| formula | space group | case | measured | method | computed band gap E<sub>g</sub> [eV] |
|---|---|---|---|---|---|
| Pt<sub>3</sub>RbSe<sub>4</sub>Tl | Cm, monoclinic | - | - | HSE06 | 1.46 |
| HSiTe | P6<sub>4</sub>, hexagonal | - | - | r2SCAN | 2.30 |
| B1 barium monosulfide | - | at 1.5 GPa | BaS (rock salt, Fm-3m) at ambient pressure: band gap 3.78 eV (indirect) | GW (G0W0 from PBE) | 3.34 |
| Cs<sub>2</sub>CuNbTe<sub>4</sub> | Fddd, orthorhombic | - | - | DD-r2SCANH with spin-orbit coupling | 2.13 |
| ClHZr | R-3m, rhombohedral | - | - | PBE | 0.00 |
| BiGdTe<sub>3</sub> | R3m, rhombohedral | - | - | r2SCAN+rVV10 | 1.24 |
| AuBI<sub>4</sub> | P-42c, tetragonal | - | - | r2SCAN+rVV10 | 2.12 |
| GaH<sub>2</sub>NTe | Cmc2<sub>1</sub>, orthorhombic | - | - | HSE06+D3 | 3.08 |